{"compound": "CsPTeO5", "space_group": "P-1", "method": "r2SCAN shifted to the HSE06 gap", "direct absorption edge (α = 1 μm⁻¹) [eV]": 5.48, "calculated absorption onset relative to the band gap [eV]": 0.15, "direct absorption edge (α = 10 μm⁻¹) [eV]": 5.62, "direct optical absorption coefficient α at λ = 589 nm [per μm]": 0.00, "photovoltaic efficiency limit of a 0.5 μm film from direct optical transitions [%]": 0.0}
{"compound": "C12H6N4O2Zn", "space_group": "Pc", "method": "r2SCAN+rVV10 shifted to the HSE06 gap", "direct absorption edge (α = 1 μm⁻¹) [eV]": 3.14, "calculated absorption onset relative to the band gap [eV]": 0.05, "direct absorption edge (α = 10 μm⁻¹) [eV]": 3.39, "direct optical absorption coefficient α at λ = 589 nm [per μm]": 0.00, "photovoltaic efficiency limit of a 0.5 μm film from direct optical transitions [%]": 3.1}